Simulation summary

With DFT (PBEsol), we obtain for trigonal Ag5NiRh4 [P3m1] a volume of the conventional unit cell (Z = 1) of 147.7 Å³ and a volume per atom of 14.77 Å³.

Calculations on ZnHfTa2O8 [C2/c] with HSE06 hybrid DFT yield a volume of the unit cell of 556.8 Å³ and a number of formula units Z of 4.

Calculations on orthorhombic HfO7Ta2 [Ima2] with DFT (PBE) yield a volume of the unit cell (40 atoms) of 503.6 Å³.

With Stillinger-Weber (force field), we obtain for monoclinic CdS2SeZn2 [Cc] a volume of the conventional unit cell of 540.2 Å³ and a number of formula units Z of 4.

With PET-OMAD-S+D3(BJ) (machine-learned potential), we obtain for tetragonal C5Si4Ti [I-4] a unit cell volume (20 atoms) of 214.0 Å³.

Calculations on orthorhombic Ag2AlSc6 [Immm] with r2SCAN meta-GGA yield a volume of the unit cell (36 atoms) of 795.6 Å³ and a volume per atom of 22.10 Å³.

Calculations on La2ZrS5 [Pnma] with r2SCANh yield a unit cell volume (Z = 4) of 708.5 Å³ and a volume per atom of 22.14 Å³.

Calculations on BSe [Fmm2] with DFT-LDA yield a volume of the conventional unit cell (16 atoms) of 254.1 Å³.